Calculated properties

compound & space group & system & method & result \\
\hline
Zn15Ir & P-6m2 & - & r²SCAN & iridium 5d density of states at the Fermi energy per eV per iridium atom 0.39; zinc 3d density of states at the Fermi energy per eV per zinc atom 0.006 \\
Zn3Al24O40 & Cm & - & r²SCAN & mean Zn Bader volume 9.7 Å^3; mean Al Bader volume 3.3 Å^3; mean O Bader volume 13.0 Å^3 \\
SnGe3SeTe3 & R3m & neutral Te vacancy (next to 6 Ge), 32-atom cell & sX-LDA & calculated largest spacing between adjacent energy levels near the Fermi level 0.486 eV; calculated energy separation between the highest filled and lowest empty states 0.486 eV \\
AuBaF4 & I4/mcm & - & r²SCAN shifted to the HSE06 gap & ordinary index n_o at 589 nm (E ⊥ c) 1.63; refractive index at 589 nm for light polarized along c 1.69 \\